Formula & Symmetry & System & Functional & Result \\
\hline
AgNi$_{2}$AlO$_{4}$ & No. 121 & +2.4% biaxial strain in the (110) plane & DFT (PBEsol) & lowest optical phonon frequency at Γ (imaginary shown as negative) 55.47 cm^-1 \\
HfNiBi & No. 216 & +3% biaxial strain in the (110) plane, other dimensions held & SevenNet-0 (machine-learned potential) & lowest optical phonon frequency at Γ (imaginary shown as negative) 104.6 cm^-1 \\
Zr$_{4}$Zn$_{3}$In & No. 123 & - & SevenNet-0 (machine-learned potential) & lowest optical phonon frequency at Γ (imaginary shown as negative) 81.58 cm^-1 \\
Nb3NiMo4 & P4/mmm & - & r2SCAN meta-GGA & lowest optical phonon frequency at Γ (imaginary shown as negative) 60.57 cm^-1 \\
LuBiO$_{4}$ & No. 15 & - & r2SCAN meta-GGA & lowest optical phonon frequency at Γ (imaginary shown as negative) 83.86 cm^-1; average lattice thermal conductivity at 300 K 3.649 W/mK; average κ$_{L}$ at 300 K (isotopically pure) 3.651 W/mK \\
InSbS$_{3}$ & No. 12 & +1% biaxial strain in the (100) plane, other dimensions held & r2SCAN+D3(BJ) & lowest optical phonon frequency at Γ (imaginary shown as negative) -38.46 cm^-1 \\
Pb3Bi2S6 & R-3m & - & r2SCAN+rVV10 & lowest optical phonon frequency at Γ (imaginary shown as negative) 22.50 cm^-1 \\
Ru$_{3}$Zn & No. 123 & on the lattice of Co3Zn & DFT (PBEsol) & lowest optical phonon frequency at Γ (imaginary shown as negative) 201.1 cm^-1 \\
TiPTe & No. 71 & on the lattice of TiPSe & PET-OMat-S (machine-learned potential) & lowest optical phonon frequency at Γ (imaginary shown as negative) 129.3 cm^-1 \\
Ge2S3Te & P3m1 & - & rVV10 & lowest optical phonon frequency at Γ (imaginary shown as negative) 20.69 cm^-1 \\
In$_{3}$Al$_{2}$P$_{4}$Sb & No. 44 & - & PET-OMAD-S (machine-learned potential) & lowest optical phonon frequency at Γ (imaginary shown as negative) 44.25 cm^-1; average lattice thermal conductivity at 300 K 14.67 W/mK; average κ$_{L}$ at 300 K (isotopically pure) 14.72 W/mK \\
BaLuIn$_{2}$ & No. 123 & - & PET-OMAD-S (machine-learned potential) & lowest optical phonon frequency at Γ (imaginary shown as negative) 65.20 cm^-1 \\
CaMnF$_{6}$ & No. 148 & +0.5% biaxial strain in the (0001) plane & SevenNet-l3i5 (machine-learned potential) & lowest optical phonon frequency at Γ (imaginary shown as negative) 43.24 cm^-1 \\
CdZnOS & No. 129 & - & MACE-MPA-0 (machine-learned potential) & lowest optical phonon frequency at Γ (imaginary shown as negative) 42.00 cm^-1 \\
SrGa$_{4}$O$_{7}$ & No. 15 & -0.75% uniaxial strain along [010] & r2SCAN meta-GGA & lowest optical phonon frequency at Γ (imaginary shown as negative) 74.20 cm^-1; average high-frequency dielectric constant 3.112; polarization-averaged long-wavelength refractive index 1.764 \\
CaIn$_{2}$Te$_{4}$ & No. 66 & - & PET-OMAD-S (machine-learned potential) & lowest optical phonon frequency at Γ (imaginary shown as negative) 27.04 cm^-1; average lattice thermal conductivity at 300 K 0.754 W/mK; average κ$_{L}$ at 300 K (isotopically pure) 0.757 W/mK \\
Rb$_{2}$TlNO$_{4}$ & No. 44 & - & r2SCAN meta-GGA & lowest optical phonon frequency at Γ (imaginary shown as negative) 24.40 cm^-1; average high-frequency dielectric constant 3.428; polarization-averaged long-wavelength refractive index 1.851 \\
Cs$_{2}$SnCl$_{2}$I$_{2}$ & No. 139 & +1.6% biaxial strain in the (100) plane & DFT-LDA & lowest optical phonon frequency at Γ (imaginary shown as negative) 25.87 cm^-1 \\
AuCuGa$_{2}$O$_{4}$ & No. 187 & at 16 GPa & r2SCAN meta-GGA & lowest optical phonon frequency at Γ (imaginary shown as negative) 37.89 cm^-1 \\
BaSrWMoO$_{8}$ & No. 82 & - & r2SCAN meta-GGA & lowest optical phonon frequency at Γ (imaginary shown as negative) 77.10 cm^-1 \\
B20 MnSi & P213 & +1.5% biaxial strain in the (001) plane & r2SCAN meta-GGA & lowest optical phonon frequency at Γ (imaginary shown as negative) 184.5 cm^-1 \\
BaSn$_{2}$O$_{3}$ & No. 15 & - & vdW-DF2 & lowest optical phonon frequency at Γ (imaginary shown as negative) 42.93 cm^-1 \\
Cs$_{2}$Al$_{2}$P$_{2}$S & No. 12 & - & r2SCAN meta-GGA & lowest optical phonon frequency at Γ (imaginary shown as negative) 51.24 cm^-1; average lattice thermal conductivity at 300 K 2.823 W/mK; average κ$_{L}$ at 300 K (isotopically pure) 2.828 W/mK \\
phi-AgIn2 & I4/mcm & at 1 GPa & r2SCAN meta-GGA & lowest optical phonon frequency at Γ (imaginary shown as negative) 47.17 cm^-1 \\
CaLaAu$_{2}$As$_{2}$ & No. 164 & - & SevenNet-0 (machine-learned potential) & lowest optical phonon frequency at Γ (imaginary shown as negative) 44.46 cm^-1 \\
SiGe & No. 8 & at 3 GPa & DFT-LDA & lowest optical phonon frequency at Γ (imaginary shown as negative) 91.07 cm^-1 \\
Ba$_{2}$ScO$_{3}$ & No. 71 & +1.5% uniaxial strain along [001] & MACE-MPA-0 (machine-learned potential) & lowest optical phonon frequency at Γ (imaginary shown as negative) 70.10 cm^-1 \\
RhCu$_{5}$ & No. 123 & - & r2SCAN meta-GGA & lowest optical phonon frequency at Γ (imaginary shown as negative) 89.70 cm^-1 \\
TiMnRhGe & No. 216 & +1.6% biaxial strain in the (001) plane, other dimensions held & r2SCAN meta-GGA & lowest optical phonon frequency at Γ (imaginary shown as negative) 198.6 cm^-1 \\
SrAlN & No. 129 & - & HSE12s & lowest optical phonon frequency at Γ (imaginary shown as negative) 97.93 cm^-1 \\
SrTl$_{2}$O$_{2}$ & No. 166 & - & DFT-LDA & lowest optical phonon frequency at Γ (imaginary shown as negative) 41.46 cm^-1 \\
Ba$_{2}$PbSnSe$_{3}$S & No. 6 & +1% uniaxial strain along [001] & PET-OMat-S (machine-learned potential) & lowest optical phonon frequency at Γ (imaginary shown as negative) 26.21 cm^-1 \\